DFT results

At the DFT-r2SCAN level, Ti2CaBaN4 (P4mm) shows a cell volume V of 118.1 Å³, a number of atoms in the cell of 8 and a volume per atom of 14.76 Å³. According to DFT (LDA), AlBP2 (P-4m2) has a unit cell volume of 61.65 Å³ and a number of atoms in the cell of 4.